First-principles data

SiTe in Cm was studied in r²SCAN+rVV10, where its upper limit on the depth of the polar energy well equals 3.7 meV atom⁻¹ and its total-energy difference E(nonpolar reference) − E(polar) equals 3.7 meV atom⁻¹.